- rhombohedral BaCaPtAl (space group R3m, no. 160), strontium-for-barium substitution, on 1 of 7 sublattice sites: PET-MAD-S 1.6 (machine-learned potential) energy of substitution -0.01 eV
- monoclinic Sr2ScTaO6 (space group C2/m, no. 12), rhenium-for-tantalum substitution, on 1 of 4 sublattice sites: HSE06 (remark: doubtful: two programs disagree under PBEsol) energy of substitution 5.66 eV
- rhombohedral Cd4Se3Te (space group R3m, no. 160), phosphorus-for-selenium substitution (site 3 of 3), on 1 of 12 sublattice sites: MS-B86bl (remark: doubtful: it includes the strain energy of another functional's geometry) energy of substitution 2.02 eV
- orthorhombic La2Pt3NiSi4 (space group C222, no. 21), germanium-for-silicon substitution (site 2 of 3), on 1 of 12 sublattice sites: rev-vdW-DF2 (remark: doubtful: it includes the strain energy of another functional's geometry) energy of substitution 0.49 eV
- stannite Cu2ZnSiS4 (space group I-42m), Sb substituting for S, 1 in 16: r²SCAN energy of substitution 2.56 eV
- Nb2AlC MAX phase (space group P6_3/mmc, no. 194), tungsten-for-aluminum substitution, on 1 of 8 sublattice sites: PET-OMat-S (machine-learned potential) energy of substitution 1.81 eV
- tetragonal BaYIn2 (space group P4/mmm, no. 123), calcium-for-barium substitution, on 1 of 8 sublattice sites: PET-OMat-S (machine-learned potential) energy of substitution 0.14 eV
- PbSn4Te5 (space group C2/m), Ag substituting for Sn (site 2 of 2), 1 in 12: r²SCAN (remark: doubtful: it includes the strain energy of another functional's geometry) energy of substitution 0.43 eV
- monoclinic Cs2Li3Br5 (space group C2/m, no. 12), sulfur-for-bromine substitution (4-fold site), on 1 of 15 sublattice sites: GGA-PBEsol energy of substitution 2.79 eV
- hexagonal Co5Si3 (space group P6_3/mcm, no. 193), iron-for-cobalt substitution (8-fold site), on 1 of 20 sublattice sites: HSE06 (remark: doubtful: the cells may be in different spin or electronic states, so their differences needn't come from the stated change) energy of substitution 0.55 eV
- orthorhombic Ga5Al3AsSb7 (space group Pmm2, no. 25), silicon-for-aluminum substitution (site 2 of 3), on 1 of 6 sublattice sites: GGA-PBEsol (remark: doubtful) energy of substitution 0.83 eV
- tetragonal BaLaAu4 (space group I-4m2, no. 119), zinc-for-gold substitution (site 1 of 2), on 1 of 20 sublattice sites: GGA-PBEsol energy of substitution 0.16 eV
- orthorhombic SnGe5 (space group C222_1, no. 20), boron-for-germanium substitution (site 2 of 4), on 1 of 20 sublattice sites: LDA energy of substitution 0.90 eV
- tetragonal ZrPd5Zn4 (space group P4/mmm, no. 123), indium-for-zinc substitution (site 2 of 2), on 1 of 16 sublattice sites: r2SCAN+SOC (remark: doubtful: it includes the strain energy of another functional's geometry) energy of substitution 0.36 eV
- monoclinic Mo4Co4GeSi3 (space group C2, no. 5), gallium-for-silicon substitution (site 1 of 2), on 1 of 9 sublattice sites: r²SCAN energy of substitution 0.85 eV
- orthorhombic YCuSnS3 (space group Ama2, no. 40), cadmium-for-copper substitution, on 1 of 6 sublattice sites: optB88-vdW (remark: doubtful: it includes the strain energy of another functional's geometry) energy of substitution 1.45 eV
- triclinic Cd3Tl2Sb3 (space group P-1, no. 2), selenium-for-antimony substitution (next to 3 Cd and 1 Sb), on 1 of 12 sublattice sites: r²SCAN (remark: doubtful: it includes the strain energy of another functional's geometry) energy of substitution -0.24 eV
- Sc2Ir3Rh3B4 (space group P2/m), Fe substituting for Rh (site 1 of 3), 1 in 6: r²SCAN (remark: doubtful: it includes the strain energy of another functional's geometry) energy of substitution 0.95 eV
- Ga3Al2As3Sb2 (space group Cm), Si substituting for As (next to 1 Al and 3 Ga), 1 in 9: HSE06 (remark: doubtful: it includes the strain energy of another functional's geometry) energy of substitution 1.81 eV
- rhombohedral Ti2VMo2 (space group R-3m, no. 166), niobium-for-titanium substitution, on 1 of 14 sublattice sites: HSE06 energy of substitution -0.02 eV
- TaNb3Mo (space group P-1), Bi substituting for Ta, 1 in 6: MACE-MPA-0 (machine-learned potential) energy of substitution 0.92 eV
- monoclinic Ba3In2P4 (space group C2/c, no. 15), silicon-for-indium substitution, on 1 of 8 sublattice sites: SevenNet-0+D3(BJ) (machine-learned potential) energy of substitution -0.18 eV
- NiZnAl4 (space group Fddd), Sn substituting for Al, 1 in 16: AM05 (remark: doubtful: it includes the strain energy of another functional's geometry) energy of substitution 0.28 eV
- tetragonal MgY4Ga3 (space group P4/mmm, no. 123), cadmium-for-magnesium substitution, on 1 of 4 sublattice sites: LDA (remark: doubtful: it includes the strain energy of another functional's geometry) energy of substitution -0.62 eV
- triclinic Cd4HgS4Se (space group P1, no. 1), arsenic-for-sulfur substitution (site 4 of 4), on 1 of 16 sublattice sites: GGA-PBEsol energy of substitution 1.83 eV
- MAX-phase Ta2GaC, palladium-for-tantalum substitution, on 1 of 16 sublattice sites: GGA-PBEsol energy of substitution 2.24 eV
- Ag2HgGeSSe3 (space group Cm), Ga substituting for Ge, 1 in 4: GGA-PBEsol energy of substitution -0.43 eV
- orthorhombic Y2S2Se (space group Immm, no. 71), phosphorus-for-sulfur substitution, on 1 of 14 sublattice sites: GGA-PBEsol energy of substitution 3.27 eV
- orthorhombic PbO2 (plumbic oxide) (space group Pnma, no. 62), palladium-for-lead substitution, on 1 of 8 sublattice sites: PET-OMat-S (machine-learned potential) energy of substitution 1.69 eV
- MgO8Cl2 (space group P21/c), S substituting for O (site 4 of 4), 1 in 32: GGA-PBEsol (remark: doubtful: the cell isn't fully relaxed) energy of substitution 2.76 eV
- indium monoantimonide-IV (space group Cmcm, no. 63), lithium-for-indium substitution (site 1 of 2), on 1 of 12 sublattice sites: r²SCAN (remark: doubtful: it includes the strain energy of another functional's geometry) energy of substitution -0.36 eV
- Hf2Zn (space group I4/mmm), Ta substituting for Hf, 1 in 18: GGA-PBEsol energy of substitution 0.67 eV